When RhPd$_2$Pt$_2$ [C2/m, #12] is calculated with r2SCAN, the (V$_{xx}$ − V$_{yy}$)/V$_{zz}$ at the Rh site is 0.84, the zz component of the Pd electric-field-gradient tensor in its principal axis system is 1.42 ×10²¹ V/m², the (V$_{xx}$ − V$_{yy}$)/V$_{zz}$ at the Pd site is 0.85, the magnitude of C$_Q$(Pd) is 22.7 MHz and the max. NQR freq. (Pd) is 6.16 MHz.

We ran r2SCAN on filled skutterudite LaRu4As12 [Im-3] and found that its (V$_{xx}$ − V$_{yy}$)/V$_{zz}$ at the As site is 0.43, its magnitude of C$_Q$(As) is 108 MHz and its max. NQR freq. (As) is 55.4 MHz.

When Li3TlMg4F12 [Im-3] is calculated with r2SCAN, the (V$_{xx}$ − V$_{yy}$)/V$_{zz}$ at the Mg site is 0.00, the magnitude of C$_Q$(Mg) is 2.71 MHz, the max. NQR freq. (Mg) is 0.812 MHz, the zz component of the F electric-field-gradient tensor in its principal axis system is 3.70 ×10²¹ V/m² and the (V$_{xx}$ − V$_{yy}$)/V$_{zz}$ at the F site is 0.59.

We ran r²SCAN+rVV10 on CsLi3Ca4Br12 [Im-3] and found that its (V$_{xx}$ − V$_{yy}$)/V$_{zz}$ at the Ca site is 0.00, its magnitude of C$_Q$(Ca) is 0.387 MHz, its max. NQR freq. (Ca) is 0.083 MHz, its zz component of the Br electric-field-gradient tensor in its principal axis system is -8.14 ×10²¹ V/m², its (V$_{xx}$ − V$_{yy}$)/V$_{zz}$ at the Br site is 0.65 and its magnitude of C$_Q$(Br) is 60.8 MHz.